Calculated properties

Q: What does r2SCAN give for PuRhAsH in P4/nmm?
A: The energy of formation is -0.9 eV per atom.

Q: What does BEEF-vdW give for RbKAuBi in P21/m?
A: The energy of formation is -0.5 eV per atom.